Simulation summary

| compound | space group | method | result |
|---|---|---|---|
| InSnO3 | P-31m | r²SCAN | unit cell volume 171.0 Å³; number of formula units Z 2 |
| hexagonal Na6SbBi | P-6m2 | PET-MAD-S 1.6+D3(BJ) (machine-learned potential) | unit cell volume 231.2 Å³; number of atoms in the cell 8; volume per atom 28.91 Å³ |
| TmNiGa | Pnma | r²SCAN | unit cell volume 204.5 Å³; number of atoms in the cell 12 |
| monoclinic CrCl | C2/m | r²SCAN+rVV10 | unit cell volume (Z = 4) 155.7 Å³ |
| rhombohedral HgZn3OTe3 | R3m | HSE06 | unit cell volume (hexagonal axes) 625.6 Å³; number of atoms in the cell 24 |
| orthorhombic Ta2InSe2S2 | Imm2 | PET-OMat-S (machine-learned potential) | unit cell volume 327.3 Å³; number of formula units Z 2 |
| tetragonal Pt2ZnAl | P4/mmm | mBEEF | volume of the conventional unit cell (Z = 1) 55.54 Å³ |
| tetragonal BaBeSi | P4/nmm | rev-vdW-DF2 | unit-cell volume 136.1 Å³; number of atoms in the cell 6 |
| hexagonal TiMo2ReS8 | P-6m2 | rev-vdW-DF2 | unit cell volume 216.7 Å³; number of atoms in the cell 12; volume per atom 18.06 Å³ |
| CsRb3Mg2V2F12 | P63/mmc | r²SCAN+U | cell volume (40 atoms) 629.6 Å³; volume per atom 15.74 Å³ |
| rhombohedral Th2SiP | R-3m | r²SCAN | cell volume (hexagonal axes, Z = 3) 319.2 Å³ |
| Na2Lu2B2TeO10 | P21/c | r²SCAN | unit cell volume (34 atoms) 396.4 Å³ |
| CdPbSeTe | P3m1 | GGA-PBE | unit-cell volume (4 atoms) 150.3 Å³; volume per atom 37.58 Å³ |
| Pa3Ni20B6 | Fm-3m | r²SCAN | cell volume (116 atoms) 1246 Å³; volume per atom 10.74 Å³ |
| trigonal MgAl2H8 | P-3m1 | LDA | unit cell volume 130.9 Å³; number of atoms in the cell 11; volume per atom 11.90 Å³ |
| cubic CeO2 | - | PBE+D3 | unit-cell volume (12 atoms) 161.9 Å³ |